Simulation summary

* In2MnCuTe4 (I-42m), 300 K: r2SCAN+rVV10 force from third-order IFCs as % of that from second-order IFCs at classical thermal displacements 26, percentage contribution of four-phonon processes to the scattering of heat-carrying phonons 16, off-diagonal contribution to lattice thermal conductivity in percent 6
* AgP3O9 (C2221), 300 K: r²SCAN force from third-order IFCs as % of that from second-order IFCs at classical thermal displacements 15, off-diagonal contribution to lattice thermal conductivity in percent 26